DFT results

Q: What does r²SCAN+rVV10 shifted to the HSE06 gap give for LaScTe3 (Pnma)?
A: The long-wavelength refractive index is 3.19, the high-frequency relative permittivity is 10.2, the n(589 nm) is 4.05, the long-wavelength birefringence is 0.123, the double refraction for 589 nm light is 0.221 and the E_onset (direct absorption, α = 1/μm) is 1.60 eV.

Task: estimate the r²SCAN+U result for CoO₁₃Te₆ (P1̄, triclinic).
Answer: zz component of the Co electric-field-gradient tensor in its principal axis system 8.28 ×10²¹ V/m², ηQ(Co) 0.54, unsigned quadrupole coupling constant (QCC) of Co 84.1 MHz and highest-frequency Co NQR line 17.5 MHz

Q: What does r2SCAN give for the lithium cobalt sulfide LiCo₅S₈ (F4̄3m, cubic) (at T = 300 K)?
A: The third-order force as a percentage of the second-order force for classical thermal displacements is 16, the four-phonon scattering as a percentage of all scattering of heat-carrying phonons is 4 and the 100 × κC/(κP + κC) is 1.

Task: estimate the r2SCAN result for the Li-Zr-Zn compound LiZr₄Zn₇ (P2/m, monoclinic).
Answer: average formation energy E_f for a vacancy set 1.73 eV

Q: What does r2SCAN give for Zr5Sb3S (P63/mcm)?
A: The mean Zr Bader volume is 16.1 Å^3, the mean Sb Bader volume is 29.6 Å^3 and the mean S Bader volume is 19.4 Å^3.

Task: estimate the r²SCAN+rVV10 result for BrCl₃K (P1, triclinic).
Answer: energy above hull (E_hull) 25 meV atom⁻¹, crystal binding energy relative to isolated atoms 2.29 eV per atom and mass density 2.54 g/cc

Task: estimate the r²SCAN+rVV10 result for a SnO/MoₓW₁₋ₓSe₂ (x = 0.25) van der Waals heterostructure.
Answer: interfacial binding energy (Eb) 13.2 meV/Å², interlayer distance d 3.82 Å and potential step due to the interface dipole -0.0655 eV

Q: What does r2SCAN give for the (101̄1) surface plane of B₆P (boron subphosphide) (R3̄m, rhombohedral) (terminated by P over B)?
A: The displacement of surface phosphorus atoms away from the middle of the slab is 0.09 Å.